DFT results

| formula | space group | case | functional | remark | result |
|---|---|---|---|---|---|
| tetragonal TaFeRuAl | P4/nmm | - | r2SCAN | - | mass density 11.13 g/cm³; ΔE vs. competing phases 23 meV per atom; energy of cohesion 6.17 eV per atom |
| tetragonal Ba2Cu3BiO6 | P4/mmm | - | PBEsol+DMFT | - | calculated band gap Eg 0.00 eV |
| tetragonal MgAlGaSnAs4 | I-4 | - | TM | - | average volume per atom 24.7 A^3/atom |
| orthorhombic TaRuRhPd | Pmmm | - | r2SCAN | - | bare intraband plasma frequency ħω_p 5.30 eV; unscreened plasma energy (minimum over polarisation directions) 4.68 eV; lowest plasmon frequency 9.80 eV; solar absorptance at zero transmittance 38 %; T_vis of a 10 nm film 9 %; width of the hyperbolic frequency range 0.00 eV |
| tetragonal Mg4HfPd15 | P4/mmm | - | r2SCAN | - | bare intraband plasma frequency ħω_p 4.46 eV; unscreened plasma energy (minimum over polarisation directions) 3.99 eV; solar absorptance at zero transmittance 37 %; T_vis of a 10 nm film 21 %; width of the hyperbolic frequency range 0.00 eV; avg. Im ε_inter for λ from 800 to 2500 nm 35 |
| orthorhombic AlVO3 | Pnma | - | r²SCAN+U | - | ⟨V_Bader⟩(Al) 3.1 Å3; ⟨V_Bader⟩(V) 8.1 Å3; ⟨V_Bader⟩(O) 11.1 Å3 |
| tetragonal BeGeP2 | I-42d | - | r²SCAN+rVV10 | - | average volume per atom 17.4 A^3/atom |
| tetragonal FeCoAl2 | P4/mmm | neutral missing iron atom, at the Fe-rich extreme | r2SCAN | - | formation energy of the unrelaxed defect 0.92 eV |
| tetragonal LaAgGa6 | P4/mmm | - | r2SCAN | metallic, and in good metals electrons carry most of the heat | electronic heat conductivity λe at room temperature by the Wiedemann–Franz–Lorenz law 34 W/(m K); ratio of bulk modulus to shear modulus 2.11; longitudinal sound velocity 4.24 km s⁻¹; transverse speed of sound 2.29 km s⁻¹; vm 2.55 km s⁻¹; Debye temperature TD 281 K; κph,min 0.67 W/(m K) |
| TlI(010) [Cmcm] grown on Al2O3(01-12) [R-3c], lattice match 2 | - | - | r²SCAN+rVV10 | - | work of separation W_sep 0.417 J/m^2; minimum interfacial distance 2.78 angstrom; interface dipole potential -0.125 eV |
| monoclinic GaAl2P3 | Cc | - | r²SCAN+rVV10 | - | shear modulus G 53 GPa; modulus of elasticity in tension 133 GPa |
| monoclinic PtRu2(NH3)10Cl10 | C2/m | - | r²SCAN+rVV10 | - | average volume per atom 10.8 A^3/atom |